DFT results

Task: estimate the r²SCAN+U result for AgMnAs2O7 in No. 5.
Answer: enthalpy of formation -1.39 eV atom⁻¹

Q: What does DFT (r2SCAN) give for CsRbZrTe3 in No. 57?
A: The enthalpy of formation is -1.26 eV atom⁻¹.

Task: estimate the DFT-PBEsol result for Sn5GeSi2C2 in Cm.
Answer: enthalpy of formation 0.50 eV atom⁻¹

Q: What does DFT (r2SCAN) give for ThCu2As2 in Pnma?
A: The enthalpy of formation is -0.76 eV atom⁻¹.

Task: estimate the DFT (r2SCAN) result for Ga3Al in Imm2.
Answer: enthalpy of formation 0.14 eV atom⁻¹

Task: estimate the r²SCAN+rVV10 result for C22H28K2O14 in No. 2.
Answer: enthalpy of formation -0.62 eV atom⁻¹

Task: estimate the LAK result for barium pyrovanadate in No. 12 (remark: doubtful: it includes the strain energy of another functional's geometry).
Answer: enthalpy of formation -3.05 eV atom⁻¹

Q: What does DFT (r2SCAN) give for Ra2NiN2 in I4/mmm?
A: The enthalpy of formation is -0.46 eV atom⁻¹.

Task: estimate the AM05+SOC result for Cu3PTe4 in No. 215 (remark: doubtful: it includes the strain energy of another functional's geometry).
Answer: enthalpy of formation 0.04 eV atom⁻¹

Q: What does SOGGA11 give for MnNi2As in No. 123 (remark: doubtful: it includes the strain energy of another functional's geometry)?
A: The enthalpy of formation is -0.23 eV atom⁻¹.

Q: What does AM05 give for Ni5CuIn9 in No. 157 (remark: doubtful: it includes the strain energy of another functional's geometry)?
A: The enthalpy of formation is -0.10 eV atom⁻¹.

Task: estimate the DFT (r2SCAN) result for TaRhIrZn in No. 119.
Answer: enthalpy of formation -0.66 eV atom⁻¹

Task: estimate the r²SCAN+U result for Ag2NiCl6 in No. 58.
Answer: enthalpy of formation -0.65 eV atom⁻¹

Q: What does DFT (r2SCAN) give for LaScNiP2 in No. 186?
A: The enthalpy of formation is -1.49 eV atom⁻¹.

Q: What does r²SCAN+D3(BJ)-ATM give for ZrTiNb4Cd2 in No. 47 (superlattice with a 2 + 2 repeat)?
A: The enthalpy of formation is 0.10 eV atom⁻¹.

Task: estimate the r²SCAN+SOC result for Ti2VSn in No. 40.
Answer: enthalpy of formation -0.22 eV atom⁻¹

Task: estimate the DFT (r2SCAN) result for FeRuRhGe in No. 216.
Answer: enthalpy of formation -0.32 eV atom⁻¹

Task: estimate the r²SCAN+D3 result for B2 thallium chloride (remark: D3 may have made this false).
Answer: enthalpy of formation -1.21 eV atom⁻¹
When TlCl (Pm-3m) is measured, the formation enthalpy is -1.058 eV/atom (298 K).

Task: estimate the DFT (r2SCAN) result for Hf12Re3Ir49 in No. 139.
Answer: enthalpy of formation -0.68 eV atom⁻¹

Q: What does SevenNet-0 (machine-learned potential) give for SrCuS2 in No. 123?
A: The enthalpy of formation is -1.03 eV atom⁻¹.

Task: estimate the hybrid DFT (HSE06) result for Ta2GaC in No. 166.
Answer: enthalpy of formation -0.54 eV atom⁻¹

Task: estimate the DFT (r2SCAN) result for gallium arsenate in No. 63.
Answer: enthalpy of formation -1.63 eV atom⁻¹
Measurements on GaAsO4 (P3121) find a formation enthalpy of -240.6 kcal/mol (298 K).

Task: estimate the DFT (r2SCAN) result for V3TcB4 in Imm2.
Answer: enthalpy of formation -0.80 eV atom⁻¹

Q: What does r²SCAN+rVV10 give for Sc2NiAs in P21/m?
A: The enthalpy of formation is -0.98 eV atom⁻¹.

Task: estimate the r²SCAN+rVV10 result for CaSn2As2 in No. 166.
Answer: enthalpy of formation -0.63 eV atom⁻¹

Task: estimate the r²SCAN+rVV10 result for Ca16Mg7CuBi16 in P1.
Answer: enthalpy of formation -0.86 eV atom⁻¹

Q: What does DFT (r2SCAN) give for EuRu(PO4)2 in No. 12?
A: The enthalpy of formation is -2.37 eV atom⁻¹.

Task: estimate the DFT (r2SCAN) result for CaY2Au3 in No. 123.
Answer: enthalpy of formation -0.89 eV atom⁻¹

Q: What does DFT (r2SCAN) give for Au5Zn2Al3 in No. 2?
A: The enthalpy of formation is -0.27 eV atom⁻¹.

Q: What does BEEF-vdW give for YZnGa5 in No. 123?
A: The enthalpy of formation is -0.25 eV atom⁻¹.

Task: estimate the DFT (r2SCAN) result for Cr2FeIr9 in No. 164.
Answer: enthalpy of formation -0.18 eV atom⁻¹

Task: estimate the DFT (r2SCAN) result for TiHfCN in No. 119.
Answer: enthalpy of formation -1.52 eV atom⁻¹